Q: What does hybrid DFT (HSE06) give for hexagonal CuSnZr in #186 (remark: doubtful: it includes the strain energy of another functional's geometry)?
A: The ΔH$_f$ is -0.47 eV per atom.

Q: What does r2SCAN+rVV10 give for rhombohedral BrHHfTe in #160?
A: The ΔH$_f$ is -1.04 eV per atom.

Q: What does r2SCAN+rVV10 give for triclinic Rb$_2$STe$_2$V in #2?
A: The ΔH$_f$ is -1.07 eV per atom.

Q: What does PBEsol+D3(BJ) give for orthorhombic AsCa$_2$Na$_3$Sb$_2$Sr in #38?
A: The ΔH$_f$ is -0.87 eV per atom.